{"formula": "SbS2", "sg": "C2/m", "xc": "rev-vdW-DF2", "shear modulus (Hill average) [GPa]": 11.44, "Young's modulus (Hill average) [GPa]": 29.55, "Poisson's ratio (Hill average)": 0.291}
{"formula": "Au2CoGeS4", "sg": "Pmn21", "xc": "PET-OMat-S (machine-learned potential)", "remark": "not the ground state; doubtful: it relaxed to a cell whose proportions differ from the given one's by over 8%", "shear modulus (Hill average) [GPa]": 7.81, "Young's modulus (Hill average) [GPa]": 19.64, "Poisson's ratio (Hill average)": 0.258, "longitudinal speed of sound in a polycrystal [km/s]": 2.005, "transverse speed of sound in a polycrystal [km/s]": 1.146, "elastic Debye temperature [K]": 133.7}